Simulation summary

orthorhombic Al4N3As in Amm2 was studied in PET-OMAD-S (machine-learned potential), where its unit-cell volume equals 209.0 Å³ and its number of formula units Z equals 2.
tetragonal ScAsTe in P4/nmm was studied in MACE-MPA-0 (machine-learned potential), where its unit-cell volume equals 131.8 Å³, its number of atoms in the cell equals 6 and its volume per atom equals 21.97 Å³.
Within r²SCAN, rhombohedral Hg2Cd3Te5 in R3m is found to have a unit-cell volume (hexagonal axes) of 1063 Å³ and a number of formula units Z of 3.
Within r²SCAN, orthorhombic RuNb2O6 in P2_12_12 is found to have a unit-cell volume (Z = 2) of 199.1 Å³ and a volume per atom of 11.06 Å³.
Within PET-OMat-S (machine-learned potential), trigonal LaYO3 in P3m1 is found to have a unit-cell volume (Z = 1) of 76.05 Å³.
Within PET-MAD-S 1.6 (machine-learned potential), orthorhombic BaAsF in Cmcm is found to have a unit-cell volume (Z = 4) of 286.9 Å³.
Within PET-MAD-S 1.6 (machine-learned potential), trigonal Ag2Al3 in P-3m1 is found to have a unit-cell volume (5 atoms) of 88.89 Å³.
Within r²SCAN, orthorhombic NaLi2In6 in Immm is found to have a unit-cell volume (Z = 2) of 432.2 Å³ and a volume per atom of 24.01 Å³.
beta-TeO2 in Pbca was studied in r²SCAN+D4, where its unit-cell volume equals 370.3 Å³, its number of atoms in the cell equals 24 and its volume per atom equals 15.43 Å³.
tetragonal YSc4GaN6 in P4mm was studied in GGA-PBEsol, where its unit-cell volume (12 atoms) equals 139.1 Å³.
Within r²SCAN, orthorhombic ordered Hf0.5Ti0.5C in Pmmn is found to have a unit-cell volume (8 atoms) of 90.87 Å³ and a volume per atom of 11.36 Å³.
Within GGA-PBEsol, trigonal LaSc2Ga3N6 in P3m1 is found to have a unit-cell volume (12 atoms) of 135.0 Å³ and a volume per atom of 11.25 Å³.
orthorhombic NaAgMgF4 in Imma was studied in r²SCAN, where its unit-cell volume equals 385.6 Å³ and its number of atoms in the cell equals 28.
Within SevenNet-0 (machine-learned potential), rhombohedral Y2BiTe in R-3m is found to have a unit-cell volume (hexagonal axes) of 366.2 Å³ and a number of atoms in the cell of 12.
Within r²SCAN, SrLaIn4 in F-43m is found to have a unit-cell volume (24 atoms) of 671.3 Å³ and a volume per atom of 27.97 Å³.
Within TPSS, cubic Zr3GaC in Pm-3m is found to have a unit-cell volume of 90.73 Å³, a number of atoms in the cell of 5 and a volume per atom of 18.15 Å³.
alpha-MoB was studied in MACE-MPA-0 (machine-learned potential), where its unit-cell volume (16 atoms) equals 166.4 Å³.
Within GGA-PBEsol, rhombohedral DyLu2Co9 in R-3m is found to have a unit-cell volume (hexagonal axes) of 486.0 Å³, a number of atoms in the cell of 36 and a volume per atom of 13.50 Å³.
Within DFT-LDA, B2 PtAl is found to have a unit-cell volume (2 atoms) of 28.05 Å³ and a volume per atom of 14.02 Å³.
Within GGA-PBE, fluorite-type LuH2 in Fm-3m is found to have a unit-cell volume (12 atoms) of 126.2 Å³.
Within MACE-MPA-0 (machine-learned potential), trigonal Zn2SeTe in P3m1 is found to have a unit-cell volume of 106.8 Å³, a number of formula units Z of 1 and a volume per atom of 26.71 Å³.
rhombohedral Fe2O3 in R3m was studied in r²SCAN+U, where its unit-cell volume (hexagonal axes, 120 atoms) equals 1298 Å³ and its volume per atom equals 10.82 Å³.
Within PBE0, LiBF4 in Cmcm is found to have a unit-cell volume of 269.5 Å³ and a number of formula units Z of 4.
Within r²SCAN+rVV10, monoclinic RaBaFe2O5 in C2 is found to have a unit-cell volume of 293.2 Å³ and a number of atoms in the cell of 18.
Within r²SCAN, tetragonal TaMnGa4Al2 in P4/nmm is found to have a unit-cell volume of 265.0 Å³, a number of atoms in the cell of 16 and a volume per atom of 16.56 Å³.
Within PET-OMat-S (machine-learned potential), tetragonal La2O3 in P-4m2 is found to have a unit-cell volume of 94.41 Å³ and a number of atoms in the cell of 5.
Within HSE, Ti8Sn15TeO48 in Cm is found to have a unit-cell volume of 1662 Å³ and a number of atoms in the cell of 144.
orthorhombic Mo6BC3 in Amm2 was studied in r²SCAN+rVV10+SOC, where its unit-cell volume (20 atoms) equals 220.8 Å³.
Within PET-OMat-S (machine-learned potential), monoclinic TaWV2GeSi in Pm is found to have a unit-cell volume of 175.8 Å³, a number of formula units Z of 2 and a volume per atom of 14.65 Å³.
Within MACE-MPA-0 (machine-learned potential), orthorhombic GeZr3O8 in Pmmm is found to have a unit-cell volume of 131.2 Å³ and a number of formula units Z of 1.
trigonal Rb2HfF6 in P-3m1 was studied in PET-MAD-S 1.6 (machine-learned potential), where its unit-cell volume equals 153.0 Å³, its number of atoms in the cell equals 9 and its volume per atom equals 17.00 Å³.
Within r²SCAN, trigonal Hf4CAs2N in P-3m1 is found to have a unit-cell volume of 124.3 Å³ and a number of atoms in the cell of 8.